Calculated properties

| compound | space group | system | functional | result |
|---|---|---|---|---|
| TaPdGa | I4mm | - | r2SCAN meta-GGA | plasma energy ħω_p 4.47 eV; √⟨v_F²⟩ 5.66 ×10⁵ m/s; λ × ρ_0 15.0 ×10⁻¹⁶ Ω m²; minimum plasma energy ħω_p 3.91 eV; maximum plasma energy ħω_p 4.73 eV; ρ_0λ along the best axis 12.6 ×10⁻¹⁶ Ω m² |
| baddeleyite-type titania | #14 | Er incorporated on the Ti sublattice (Er(Ti)), defect formation energy minimized over growth conditions | r²SCAN with HSE06 band edges | defect formation energy at mid-gap 1.54 eV |
| K2LiMoCl6 | #166 | - | r²SCAN+U+rVV10 | average QTAIM charge of K 0.90 e; average QTAIM charge of Li 0.91 e; average QTAIM charge of Mo 1.73 e; average QTAIM charge of Cl -0.74 e |
| Fr2CaTe2 | #72 | - | r2SCAN meta-GGA | lowest q = 0 optical phonon frequency ν_opt (minus sign if imaginary) 26.01 cm^-1; ε_∞ (isotropic average) 3.780; polarization-averaged long-wavelength refractive index 1.944 |
| Hf2InAlC | #123 | - | DFT-LDA | volume per atom 16.1 Å3/atom |
| TiCuZnCd | Pmmm | on the lattice of TiCuZnAl | DFT (PBEsol) | lowest q = 0 optical phonon frequency ν_opt (minus sign if imaginary) 109.4 cm^-1 |
| Rb2HfO3 | #62 | - | r²SCAN0 | net magnetic moment μ 0.00 Bohr magnetons per atom |
| NaGaSiO4 | P63 | - | r2SCAN meta-GGA | hole effective mass along the c axis 9.1 m₀ |